Simulation summary

DFT (LDA) gives RuSi (Pnma) a conventional cell volume (Z = 4) of 104.4 Å³.

DFT (r2SCAN) predicts that monoclinic Mn2Sr4O7 (C2/m) has a conventional cell volume (26 atoms) of 361.7 Å³.